Computed values

Formula & Space group & System & Method & Remark & Result \\
\hline
AgCuHgGeS$_4$ & I$\bar{4}$ & Ag-on-Hg antisite defect & r2SCAN with HSE06 band edges & - & acceptor ionization energy (0/-1) 0.04 eV; (0/-1) defect level below the bottom of the conduction band 0.99 eV \\
amorphous Ta50La30Nb11Ti9 oxide & - & - & r2SCAN+rVV10 & a learned potential made the glass; this method failed its lab check; its conductivities tend to be low & κ$_{AF}$(600 K) 0.806 W/mK \\
Y$_3$ScO$_6$ & Ia$\bar{3}$ & substitutional Pt impurity at the Sc site & the study of a defect (r2SCAN, along one configuration coordinate) & - & full width at half-maximum (FWHM) of the defect-related PL band at 300 K 0.68 eV; Huang-Rhys factor of the defect 48.0 \\
ScMo$_2$ & P6$_3$/mmc & - & DFT-r2SCAN & - & ω$_p$ 4.73 eV; rms Fermi velocity ⟨v_F²⟩^(1/2) 3.81 ×10⁵ m/s; bulk resistivity × electron mean free path 9.30 ×10⁻¹⁶ Ω m²; ω$_p$,min 3.20 eV; largest principal plasma frequency 5.33 eV; resistivity scaling figure of merit ρλ for the best axis 7.52 ×10⁻¹⁶ Ω m² \\
molybdenum sulfide selenide/MoTeS vdW heterojunction & - & - & r2SCAN+rVV10 with HSE06 band edges & this method failed a lab check: barrier for holes & VBM of MoTeS relative to MoSeS 0.0770 eV \\
Hf$_{0.46}$Al$_{0.44}$La$_{0.05}$Si$_{0.05}$O$_{1.76}$ glass & - & - & r2SCAN+rVV10 & a learned potential made the glass & mass density ρ$_m$ 6.62 g/cm3 \\
Ru6PdP4 & P-6m2 & - & DFT-r2SCAN & - & E$_f$ -0.45 eV atom⁻¹ \\
KMgBN$_2$ & I$\bar{4}$m2 & - & DFT-PBEsol & - & lowest ω$_{opt}$(Γ) (< 0 if imaginary) -187.8 cm⁻¹; relative permittivity ε$_r$ (electronic contribution, averaged over directions) 3.346; mean long-wavelength refractive index 1.829 \\
LaRh$_2$PtB & P4/mmm & lattice fixed to that of YRh$_2$PtB & DFT-PBEsol & without LO-TO splitting & highest phonon wavenumber at q = 0 (without LO–TO splitting) 603 cm⁻¹ \\
TmHIBr & R3m & - & DFT-HSE06 & 4f levels left out & calculated energy band gap 4.09 eV \\
FeCoB$_2$ & Amm2 & - & DFT-r2SCAN & - & E$_f$ -0.24 eV atom⁻¹ \\
Mg2SnSiP4 & I-4 & electrons & HSE06 + SOC & - & absolute Seebeck coefficient S(T = 300 K) at doping level N = 1e+18 cm⁻³ -420 μV/K; absolute Seebeck coefficient S(T = 300 K) at doping level N = 1e+19 cm⁻³ -235 μV/K; absolute Seebeck coefficient S(T = 300 K) at doping level N = 1e+20 cm⁻³ -116 μV/K; absolute Seebeck coefficient S(T = 300 K) at doping level N = 1e+21 cm⁻³ -42 μV/K \\
Rb2NaRh3F12 & R-3m & - & r2SCAN shifted to the HSE06 gap & - & absorption threshold for vertical transitions at α = 1 μm⁻¹ 3.45 eV; calculated offset of the absorption onset above the band gap 0.06 eV; absorption threshold for vertical transitions at α = 10 μm⁻¹ 4.21 eV; absorption coefficient at 589 nm from direct transitions 0.00 per μm; ideal solar conversion efficiency of a 0.5 micron thick PV cell without phonon-assisted absorption 1.4 % \\
LiBTeO$_5$ & P2$_1$/c & - & DD-r2SCANH with spin-orbit coupling & - & calculated energy band gap 5.73 eV \\
NiSeO$_3$ (nickel selenite) & Pnma & (100) slab, 11.7 Å slab & DFT-HSE06 & not the ground state & calculated energy band gap 3.47 eV \\
ordered CrSe$_{1.5}$S$_{0.5}$ & P3m1 & - & r2SCAN+rVV10 shifted to the HSE06 gap & - & static index of refraction (electronic only) 4.63; electronic contribution to the dielectric constant 21.5; n(589 nm) 4.10; long-wavelength birefringence 2.043; optical birefringence at 589 nm 0.614; absorption threshold for vertical transitions at α = 1 μm⁻¹ 0.56 eV \\